Task: estimate the r²SCAN+rVV10 result for Cs3PmTm2S6 in C2/m (remark: 4f levels left out).
Answer: formation energy relative to the convex hull 7 meV per atom and ρ 5.20 g/cm³

Q: What does hybrid DFT (HSE06) give for Ni_Si in melt-quenched amorphous SiNO (atomic ratio Si:N:O = 40:40:20) (remark: this method failed its lab check in oxides; a learned potential made the glass)?
A: The σ of ε(+1/0) − E_VBM over sites is 0.44 eV, the σ of ε(0/-1) − E_VBM over sites is 0.67 eV and the σ of ε(-1/-2) − E_VBM over sites is 0.69 eV.